tetragonal Cl<sub>3</sub>PSnZn<sub>2</sub> [P4/mmm]
functional: PET-MAD-S 1.6 (machine-learned potential)
conventional cell volume (Z = 1): 153.5 Å³

AlAs
functional: GFN1-xTB (tight binding)
conventional cell volume (Z = 4): 173.7 Å³

orthorhombic NbO<sub>8</sub>Ta<sub>2</sub>Ti [Pmm2]
functional: optB88-vdW
remark: doubtful: it relaxed to a cell whose proportions differ from the given one's by over 8%
conventional cell volume: 203.2 Å³
number of formula units Z: 1
volume per atom: 16.93 Å³

orthorhombic Mo<sub>5</sub>Ta<sub>3</sub> [Amm2]
functional: r2SCAN+SOC
conventional cell volume (16 atoms): 262.5 Å³

tetragonal Pb<sub>2</sub>Se<sub>4</sub>SnZn [P4/mmm]
functional: PET-MAD-S 1.6 (machine-learned potential)
conventional cell volume (8 atoms): 214.8 Å³

rhombohedral CHf<sub>2</sub>PZr [R3m]
functional: GGA-PBEsol
conventional cell volume (hexagonal axes): 251.3 Å³
number of formula units Z: 3

Ni4B3 [Pnma]
functional: GGA-PBEsol
conventional cell volume: 228.2 Å³
number of formula units Z: 4
volume per atom: 8.150 Å³

R-Nb2O5 [C2/m]
functional: r²SCAN
conventional cell volume: 196.4 Å³
number of atoms in the cell: 14

orthorhombic AlIn [Cmmm]
functional: GGA-PBEsol
conventional cell volume: 86.17 Å³
number of formula units Z: 2
volume per atom: 21.54 Å³

cubic MgRh<sub>2</sub>Zn [Fm-3m]
functional: r²SCAN
conventional cell volume: 222.9 Å³
number of formula units Z: 4

Ce2AuS4 [C2/m]
functional: r2SCAN+rVV10
conventional cell volume (Z = 4): 707.8 Å³

L12 Ni3Sn [Pm-3m]
functional: r²SCAN
conventional cell volume (Z = 1): 50.17 Å³
volume per atom: 12.54 Å³

rhombohedral AgPt<sub>2</sub>Sn<sub>4</sub> [R-3m]
functional: GGA-PBEsol
conventional cell volume (hexagonal axes): 458.0 Å³
number of formula units Z: 3

orthorhombic NbNiSi<sub>4</sub> [F222]
functional: SCAN
conventional cell volume (Z = 4): 325.3 Å³

monoclinic ordered BeHg<sub>2</sub>Te<sub>0.5</sub>Se<sub>2.5</sub> [Cm]
functional: GGA-PBEsol
conventional cell volume: 597.6 Å³
number of atoms in the cell: 24

trigonal AsClTe [P3m1]
functional: PBEsol+D3
conventional cell volume: 77.81 Å³
number of atoms in the cell: 3

Ca2MnRe3O16 [Cm]
functional: r2SCAN+D3(BJ)
conventional cell volume (44 atoms): 680.5 Å³

spinel MgTe<sub>4</sub>Y<sub>2</sub>
functional: r²SCAN
conventional cell volume (56 atoms): 1973 Å³

Ba3Sr3Ge2S2 [P-4m2]
functional: GGA-PBEsol
conventional cell volume: 368.6 Å³
number of formula units Z: 1
volume per atom: 36.86 Å³

Na3Ni2SbO6 [C2/m]
functional: r2SCAN+U
conventional cell volume: 259.7 Å³
number of atoms in the cell: 24
volume per atom: 10.82 Å³

R8 Ge
functional: GGA-PBEsol
conventional cell volume (hexagonal axes): 492.1 Å³
number of atoms in the cell: 24
volume per atom: 20.50 Å³

tetragonal Cu<sub>3</sub>Ge [I4/mmm]
functional: r²SCAN
conventional cell volume (Z = 2): 98.96 Å³

monoclinic CoIrSi<sub>2</sub> [P2<sub>1</sub>]
functional: SevenNet-l3i5 (machine-learned potential)
conventional cell volume: 98.66 Å³
number of formula units Z: 2

rhombohedral CaGaPdZn [R3m]
functional: r2SCAN+SOC
conventional cell volume (hexagonal axes): 248.7 Å³
number of atoms in the cell: 12

orthorhombic Al<sub>5</sub>Sc<sub>3</sub> [Cmmm]
functional: HSE
conventional cell volume: 296.5 Å³
number of atoms in the cell: 16

orthorhombic ordered In<sub>0.25</sub>Ga<sub>0.75</sub>As [Amm2]
functional: r²SCAN
conventional cell volume (16 atoms): 407.8 Å³

Ce3Au3Bi4 [I-43d]
functional: r2SCAN+rVV10
conventional cell volume: 1081 Å³
number of formula units Z: 4
volume per atom: 27.03 Å³

rhombohedral In<sub>4</sub>O<sub>9</sub>Sr<sub>3</sub> [R3]
functional: GGA-PBEsol
conventional cell volume (hexagonal axes, Z = 3): 704.1 Å³

Ti2NbBi [P4/mmm]
functional: r²SCAN
conventional cell volume (Z = 1): 75.76 Å³

rhombohedral Ba<sub>2</sub>BiO<sub>6</sub>Ta [R-3]
functional: r²SCAN
conventional cell volume (hexagonal axes, Z = 3): 473.4 Å³

SiC3 [R3m]
functional: GFN1-xTB (tight binding)
conventional cell volume (hexagonal axes): 99.61 Å³
number of atoms in the cell: 12

cubic AuF<sub>6</sub>PdRb<sub>2</sub> [Fm-3m]
functional: HSE
conventional cell volume: 689.4 Å³
number of formula units Z: 4